Simulation summary

Q: What does PET-OMAD-S (machine-learned potential) give for GaAl4N5 [Immm, no. 71]?
A: The volume of the conventional unit cell is 170.5 Å³ and the number of formula units Z is 2.

Task: estimate the PET-MAD-S 1.6 (machine-learned potential) result for YAu2Mg2 [I4/mmm, no. 139].
Answer: volume of the conventional unit cell (10 atoms) 214.6 Å³

Q: What does optB86b-vdW give for Ge2Se3 [R-3m, no. 166]?
A: The volume of the conventional unit cell (hexagonal axes) is 333.6 Å³ and the number of formula units Z is 3.

Q: What does SevenNet-0 (machine-learned potential) give for SrAl2Te4 [I422]?
A: The volume of the conventional unit cell (14 atoms) is 477.5 Å³ and the volume per atom is 34.11 Å³.

Task: estimate the WC result for Ca3SeC3 [P-6m2].
Answer: volume of the conventional unit cell (7 atoms) 129.6 Å³

Q: What does r2SCAN give for MgMn3CoNi3 [Pmmm]?
A: The volume of the conventional unit cell is 99.12 Å³ and the number of formula units Z is 1.

Task: estimate the MACE-MPA-0 (machine-learned potential) result for LaBiO2Te [Fmm2, no. 42].
Answer: volume of the conventional unit cell 432.1 Å³ and number of formula units Z 4

Q: What does r2SCAN give for Ag8O3 [P-3m1]?
A: The volume of the conventional unit cell is 165.1 Å³ and the number of formula units Z is 1.